r2SCAN+rVV10 run on cubic HfO2(111) deposited on rhombohedral Ca2PI(0001) finished: work of separation = 0.214 J/m², shortest distance across = 3.07 Å, interface dipole = 0.452 eV
HSE06 hybrid DFT run on Ga3AlN4 (space group #8), O_N center, 2a (0.44, 0, 0.77) (remark: further charges may be stable) finished: transition level above valence band (+1/0) = 3.69 eV, transition level below conduction band (+1/0) = 0.04 eV
GGA-PBEsol run on Fe3Mo (space group #223), in the CrFe3 lattice finished: density of states within about 0.2 eV of the Fermi level = 0.792 states/eV per atom, spin polarisation near the Fermi level = -34.00 %, shear modulus (Hill average) = 108.2 GPa, Young's modulus (Hill average) = 293.3 GPa, elastic constant C11 = 617.4 GPa, elastic constant C12 = 195.4 GPa
HSE06 hybrid DFT run on C32H30Cu2N6O6 (space group #2) finished: theoretical least direct gap = 3.55 eV
r2SCAN+rVV10 run on SrCe3S6 (space group #11) finished: electrons per atom (filled shells, Ce 5d) = 1.9, electrons per atom (filled shells, Ce 4f) = 1.1, band centre from the Fermi level (filled shells, Ce 4f) = -0.73 eV, electrons per atom (filled shells, S 3p) = 4.7, band centre from the Fermi level (filled shells, S 3p) = -2.69 eV
r2SCAN shifted to the HSE06 gap run on MgCd2(PO4)2 (space group #2) finished: onset of direct absorption at 1 per μm = 5.59 eV, theoretical onset above band gap = 0.74 eV, onset of direct absorption at 10 per μm = 6.58 eV, direct absorption at 589 nm = 0.00 per μm, efficiency of an ideal solar cell 0.5 μm thick by direct absorption = 0.0 %
DFT-LDA run on Pd2InAl (space group #225) finished: density of states within about 0.2 eV of the Fermi level = 0.315 states/eV per atom, mean Fermi velocity = 10.74 10⁵ m/s
r2SCAN meta-GGA run on Ho3GaO6 (space group #36) finished: rms displacement along one axis at 0 K (Ho) = 0.029 Å, rms displacement along one axis at 0 K (Ga) = 0.036 Å, rms displacement along one axis at 0 K (O) = 0.053 Å
r2SCAN+U run on MnSnGeO6 (space group #102), T = 300 K finished: cubic forces at classical thermal displacements percent of harmonic = 13, four phonon percent of heat carrying phonons scattering = 3, tunnelling percent of conductivity = 2
r2SCAN meta-GGA run on Ti4N5 (space group I4/m), (110) surface, ending in half a plane of N over Ti and N finished: work function = 4.32 eV
HSE06+D3(BJ) run on BiInSb2S6 (space group Cm), at 2 GPa finished: lowest optical phonon at the zone centre (negative if imaginary) = 57.91 cm⁻¹
r2SCAN+D3(BJ) run on InCuBi2O2S2 (space group #115), in the LiCuBi2O2S2 lattice finished: mean distance to the nearest neighbour = 2.450 Å, mean distance from the In site to its 4 nearest neighbours = 2.622 Å